Computed values

Q: What does r²SCAN give for rhombohedral calcium iridium fluoride CaIrF6 (R-3)?
A: The constant-volume specific heat capacity at 298 K is 0.488 J g⁻¹ K⁻¹.

Q: What does r2SCAN+rVV10 give for tetragonal TmOI (P4/nmm)?
A: The constant-volume specific heat capacity at 298 K is 0.209 J g⁻¹ K⁻¹.

Task: estimate the r²SCAN result for Ho3ScO6 (R-3).
Answer: constant-volume specific heat capacity at 298 K 0.313 J g⁻¹ K⁻¹

Task: estimate the r²SCAN result for tetragonal barium yttrium manganese sulfide BaY2MnS5 (I4/mcm).
Answer: constant-volume specific heat capacity at 298 K 0.393 J g⁻¹ K⁻¹

Q: What does r²SCAN give for tetragonal Zn2GeSe4 (I-42m)?
A: The constant-volume specific heat capacity at 298 K is 0.318 J g⁻¹ K⁻¹.

Task: estimate the r2SCAN+rVV10 result for monoclinic Ba2SiTe2Se2 (P2_1/m).
Answer: constant-volume specific heat capacity at 298 K 0.231 J g⁻¹ K⁻¹

Task: estimate the r²SCAN result for monoclinic ZnAg2SiO4 (Pc).
Answer: constant-volume specific heat capacity at 298 K 0.410 J g⁻¹ K⁻¹

Q: What does r2SCAN+rVV10 give for trigonal Hf2Se3S (P-3m1)?
A: The constant-volume specific heat capacity at 298 K is 0.226 J g⁻¹ K⁻¹.

Task: estimate the r²SCAN result for scheelite-type TcNaO4.
Answer: constant-volume specific heat capacity at 298 K 0.611 J g⁻¹ K⁻¹

Task: estimate the r²SCAN result for orthorhombic barium strontium gallium oxide BaSrGa4O8 (Imm2).
Answer: constant-volume specific heat capacity at 298 K 0.428 J g⁻¹ K⁻¹

Task: estimate the r²SCAN result for monoclinic La3Si2O8Cl (C2/c).
Answer: constant-volume specific heat capacity at 298 K 0.406 J g⁻¹ K⁻¹

Q: What does r2SCAN+U give for K2MnCl6 (Fm-3m)?
A: The constant-volume specific heat capacity at 298 K is 0.611 J g⁻¹ K⁻¹.

Q: What does r2SCAN+rVV10 give for rhombohedral MgSb2Te4 (R-3m)?
A: The constant-volume specific heat capacity at 298 K is 0.219 J g⁻¹ K⁻¹.

Q: What does r²SCAN give for Nd3WO6(BO3) (P63)?
A: The constant-volume specific heat capacity at 298 K is 0.331 J g⁻¹ K⁻¹.

Task: estimate the r2SCAN+U result for Mn3WO6 (R3).
Answer: constant-volume specific heat capacity at 298 K 0.445 J g⁻¹ K⁻¹

Q: What does r²SCAN give for beta-ZnB4O7?
A: The constant-volume specific heat capacity at 298 K is 0.677 J g⁻¹ K⁻¹.

Task: estimate the r2SCAN+rVV10 result for HgNO2 (P21/c).
Answer: constant-volume specific heat capacity at 298 K 0.301 J g⁻¹ K⁻¹

Task: estimate the r2SCAN+rVV10 result for monoclinic potassium lithium titanium selenide KLiTiSe3 (C2/c).
Answer: constant-volume specific heat capacity at 298 K 0.423 J g⁻¹ K⁻¹

Q: What does r2SCAN+U give for rhombohedral magnesium nickel fluoride MgNiF6 (R-3)?
A: The constant-volume specific heat capacity at 298 K is 0.786 J g⁻¹ K⁻¹.

Task: estimate the r²SCAN result for zinc-blende BeTe.
Answer: constant-volume specific heat capacity at 298 K 0.303 J g⁻¹ K⁻¹

Q: What does r²SCAN give for monoclinic Na2CuN4O12 (P2_1/c)?
A: The constant-volume specific heat capacity at 298 K is 0.847 J g⁻¹ K⁻¹.

Q: What does r2SCAN+U give for Ni5O8 (R-3m)?
A: The constant-volume specific heat capacity at 298 K is 0.531 J g⁻¹ K⁻¹.

Q: What does r²SCAN give for melilite-type ZnBa2Ge2O7?
A: The constant-volume specific heat capacity at 298 K is 0.392 J g⁻¹ K⁻¹.

Q: What does r2SCAN+rVV10 give for orthorhombic HgIBr (Cmc2_1)?
A: The constant-volume specific heat capacity at 298 K is 0.180 J g⁻¹ K⁻¹.

Task: estimate the r²SCAN result for monoclinic Zn2Si2SbAs3 (C2).
Answer: constant-volume specific heat capacity at 298 K 0.339 J g⁻¹ K⁻¹

Task: estimate the r2SCAN+U result for Cr2O3 (R-3c).
Answer: constant-volume specific heat capacity at 298 K 0.576 J g⁻¹ K⁻¹

Q: What does r2SCAN+U give for orthorhombic Mn2HPO3F2 (Pnma)?
A: The constant-volume specific heat capacity at 298 K is 0.689 J g⁻¹ K⁻¹.

Task: estimate the r²SCAN result for orthorhombic CsCN7 (P2_12_12_1).
Answer: constant-volume specific heat capacity at 298 K 0.527 J g⁻¹ K⁻¹

Task: estimate the r2SCAN+U+rVV10 result for α-VO5S.
Answer: constant-volume specific heat capacity at 298 K 0.673 J g⁻¹ K⁻¹

Q: What does r²SCAN give for La3Bi5O12 (I-43m)?
A: The constant-volume specific heat capacity at 298 K is 0.255 J g⁻¹ K⁻¹.